Computed values

Q: What does r2SCAN give for LuFeC2 in Amm2?
A: The first-neighbor distance r(C–C) is 1.41 Å, the minimum iron–carbon bond distance d_min is 1.92 Å and the minimum lutetium–carbon bond distance d_min is 2.55 Å.